When perovskite ErLaO₃ is calculated with r²SCAN, the La phonon band center is 129 cm⁻¹, the Er phonon band center is 146 cm⁻¹ and the O phonon band center is 363 cm⁻¹.

We ran r²SCAN on perovskite rubidium calcium hydride and found that its convex hull distance ΔE_hull is 9 meV/atom, its cohesive energy (E_coh) is 2.46 eV/atom and its calculated density is 2.32 g/cm³.

We ran r²SCAN on CoCu₃S₄ (space group I-42m, no. 121) and found that its magnitude of CQ(S) is 0.958 MHz and its position of the highest-frequency peak in the sulfur NQR spectrum is 0.524 MHz.

We ran r2SCAN+rVV10 with HSE06 band edges on a TmOI(001)/SrTiO₃(100) heterostructure (remark: 4f levels left out) and found that its Ev(TmOI) - Ev(SrTiO₃) is -0.306 eV and its Ec(TmOI) - Ec(SrTiO₃) is 0.372 eV.